| formula | space group | system | method | remark | result |
|---|---|---|---|---|---|
| Ba$_2$B$_{10}$O$_{17}$ | P$\bar{1}$, triclinic | electrons | HSE06 + spin-orbit coupling | - | highest power factor over relaxation time (300 K) 2.2 ×10¹⁰ W/(m K² s) |
| BiPdSbO$_6$ | P312, trigonal | electrons | HSE06 + spin-orbit coupling | - | highest power factor over relaxation time (300 K) 3.0 ×10¹⁰ W/(m K² s); highest power factor over relaxation time (600 K) 13 ×10¹⁰ W/(m K² s); highest power factor over relaxation time (900 K) 25 ×10¹⁰ W/(m K² s) |
| Pt$_5$GaP | P4/mmm, tetragonal | electrons | r2SCAN + spin-orbit coupling | The undoped crystal's own electrons and holes change the coefficient by 10 μV/K or more up to 10²¹ per cm³ at 300 K, up to 10²¹ at 600 K and up to 10²¹ at 900 K, and the second set's often at heavier doping and lower temperature too. Those values hang on the overlap, and on giving electrons and holes the same relaxation time. r2SCAN can close a real gap. HSE06 gives these bands no gap | highest power factor over relaxation time (300 K) 0.52 ×10¹⁰ W/(m K² s); highest power factor over relaxation time (600 K) 1.8 ×10¹⁰ W/(m K² s); highest power factor over relaxation time (900 K) 3.9 ×10¹⁰ W/(m K² s) |
| Zn$_2$SnGeN$_4$ | Pmn2$_1$, orthorhombic | holes | r2SCAN + spin-orbit coupling | The undoped crystal's own electrons and holes change the coefficient by 10 μV/K or more up to 10¹⁸ per cm³ at 900 K, and the second set's often at heavier doping and lower temperature too. Those values hang on the gap, and on giving electrons and holes the same relaxation time. r2SCAN usually makes a gap too narrow. HSE06 gives these bands a gap of 1.94 eV | highest power factor over relaxation time (300 K) 6.4 ×10¹⁰ W/(m K² s); highest power factor over relaxation time (600 K) 27 ×10¹⁰ W/(m K² s); highest power factor over relaxation time (900 K) 51 ×10¹⁰ W/(m K² s) |
| Bi2Al4O9 | Pbam | electrons | HSE06 + spin-orbit coupling | - | highest power factor over relaxation time (300 K) 3.6 ×10¹⁰ W/(m K² s); highest power factor over relaxation time (600 K) 10 ×10¹⁰ W/(m K² s); highest power factor over relaxation time (900 K) 19 ×10¹⁰ W/(m K² s) |
| stannite Cu$_2$HgSnSe$_4$ | I$\bar{4}$2m, tetragonal | holes | r2SCAN + spin-orbit coupling | The undoped crystal's own electrons and holes change the coefficient by 10 μV/K or more up to 10¹⁹ per cm³ at 300 K, up to 10²⁰ at 600 K and up to 10²⁰ at 900 K, and the second set's often at heavier doping and lower temperature too. Those values, of which some even have their sign reversed, hang on the gap, and on giving electrons and holes the same relaxation time. r2SCAN can close a real gap | highest power factor over relaxation time (300 K) 12 ×10¹⁰ W/(m K² s); highest power factor over relaxation time (600 K) 36 ×10¹⁰ W/(m K² s); highest power factor over relaxation time (900 K) 58 ×10¹⁰ W/(m K² s) |
| Cu$_3$PSe$_2$S$_2$ | Pmn2$_1$, orthorhombic | holes | HSE06 + spin-orbit coupling | - | highest power factor over relaxation time (300 K) 8.2 ×10¹⁰ W/(m K² s); highest power factor over relaxation time (600 K) 26 ×10¹⁰ W/(m K² s); highest power factor over relaxation time (900 K) 45 ×10¹⁰ W/(m K² s) |
| Al$_5$O$_3$N$_3$ | Pmm2, orthorhombic | electrons | HSE06 + spin-orbit coupling | - | highest power factor over relaxation time (300 K) 5.5 ×10¹⁰ W/(m K² s); highest power factor over relaxation time (600 K) 19 ×10¹⁰ W/(m K² s); highest power factor over relaxation time (900 K) 38 ×10¹⁰ W/(m K² s) |